According to HSE06 hybrid DFT, Al2Cu2SSe3 (C2) has a unit cell volume of 337.0 Å³ and a number of atoms in the cell of 16.
According to MS2, B6HfTi2 (P6/mmm) has a volume of the unit cell (9 atoms) of 80.60 Å³.
At the optB88-vdW level, AuBr3ClKRb (Pm) shows a volume of the conventional unit cell (7 atoms) of 236.1 Å³.
According to r2SCAN meta-GGA, BaLiS3Sc (Cmcm) has a cell volume (Z = 4) of 522.0 Å³.
At the r2SCAN+rVV10 level, brannerite-type magnesium metavanadate shows a unit cell volume of 196.0 Å³ and a number of atoms in the cell of 18.
At the r2SCAN meta-GGA level, Au2Pd6Re (C2/m) shows a cell volume (18 atoms) of 276.4 Å³ and a volume per atom of 15.36 Å³.
According to DFT (PBE), Cl5Cs2NbS (I4mm) has a conventional cell volume of 608.8 Å³ and a number of formula units Z of 2.
According to r2SCAN meta-GGA, BCl2KO3Zn2 (R32) has a unit-cell volume (hexagonal axes, 27 atoms) of 559.5 Å³.